{"compound": "MgAlON", "space_group": "Pca21, #29", "system": "V_O^{0} defect, under oxygen-rich conditions", "method": "DFT (r2SCAN)", "unrelaxed defect formation energy [eV]": 6.98, "change in net magnetisation [μB]": 0.0}
{"compound": "ordered Ge0.3125Si0.6875", "space_group": "P1, #1", "system": "V_Si^{0} defect, 1a site (0.37, 0.29, 0.87), Si-rich conditions", "method": "DFT (r2SCAN)", "remark": "ends as Ge on Si's site beside a vacancy of Ge", "unrelaxed defect formation energy [eV]": 4.17, "change in net magnetisation [μB]": 0.0}
{"compound": "AgPdF6", "space_group": "P-1", "system": "neutral F vacancy, site 2i at 0.16 0.95 0.36, F-rich", "method": "DFT (r2SCAN)", "unrelaxed defect formation energy [eV]": 2.36, "change in net magnetisation [μB]": -1}
{"compound": "tetragonal LaOF", "space_group": "P4/nmm", "system": "neutral O vacancy, O-rich", "method": "DFT (r2SCAN)", "unrelaxed defect formation energy [eV]": 7.21, "change in net magnetisation [μB]": 0.0}
{"compound": "MnFeGe", "space_group": "P-3m1", "system": "neutral Fe vacancy, Fe-rich", "method": "DFT (r2SCAN)", "unrelaxed defect formation energy [eV]": 0.00, "change in net magnetisation [μB]": -1.9}
{"compound": "Ba2InNbO6", "space_group": "Fm-3m", "system": "neutral Ba vacancy, Ba-rich", "method": "DFT (r2SCAN)", "unrelaxed defect formation energy [eV]": 10.62, "change in net magnetisation [μB]": 2}
{"compound": "tantalum triselenide", "space_group": "P21/m, #11", "system": "V_Se^{0} defect, Wyckoff position 2e at (0.74, 0.25, 0.61), Se-rich limit", "method": "r²SCAN+rVV10", "unrelaxed defect formation energy [eV]": 2.11, "change in net magnetisation [μB]": 0.0}
{"compound": "La6HfO12", "space_group": "R-3, #148", "system": "V_La^{0} defect, under lanthanum-rich conditions", "method": "DFT (r2SCAN)", "unrelaxed defect formation energy [eV]": 14.49, "change in net magnetisation [μB]": -1.1}
{"compound": "Nb3WIr4", "space_group": "Pmmm, #47", "system": "V_Ir^{0} defect, 1f site (0.5, 0.5, 0), under Ir-rich conditions", "method": "DFT (r2SCAN)", "unrelaxed defect formation energy [eV]": 3.56, "change in net magnetisation [μB]": 0.0}
{"compound": "Sc3MgO", "space_group": "Pm-3m", "system": "neutral Sc vacancy, Sc-rich", "method": "DFT (r2SCAN)", "unrelaxed defect formation energy [eV]": 1.86, "change in net magnetisation [μB]": 0.0}
{"compound": "Zr3Al3C5", "space_group": "P63/mmc, #194", "system": "V_C^{0} defect, 4f (1/3, 2/3, z) with z = 0.05, C-rich chemical potentials", "method": "DFT (r2SCAN)", "unrelaxed defect formation energy [eV]": 2.76, "change in net magnetisation [μB]": 0.0}
{"compound": "cubic perovskite SrNbO3", "system": "V_Nb^{0} defect, under niobium-rich conditions", "method": "DFT (r2SCAN)", "unrelaxed defect formation energy [eV]": 5.73, "change in net magnetisation [μB]": 0.0}
{"compound": "CaAg9In2", "space_group": "R-3m, #166", "system": "V_In^{0} defect, under indium-rich conditions", "method": "DFT (r2SCAN)", "unrelaxed defect formation energy [eV]": 1.15, "change in net magnetisation [μB]": 0.0}
{"compound": "Li7NbO6", "space_group": "R3, #146", "system": "V_Li^{0} defect, 9b site (0.02, 0.73, 0.56), under Li-rich conditions", "method": "DFT (r2SCAN)", "unrelaxed defect formation energy [eV]": 4.87, "change in net magnetisation [μB]": 1}
{"compound": "SrMg3SiN4", "space_group": "I41/a, #88", "system": "V_Mg^{0} defect, Wyckoff site 16f, x = 0.02, y = 0.41, z = 0.56, Mg-rich chemical potential", "method": "DFT (r2SCAN)", "unrelaxed defect formation energy [eV]": 6.10, "change in net magnetisation [μB]": 2}
{"compound": "SrCuO2", "space_group": "Cmcm", "system": "neutral Cu vacancy, Cu-rich", "method": "DFT (r2SCAN)", "unrelaxed defect formation energy [eV]": 3.25, "change in net magnetisation [μB]": 1}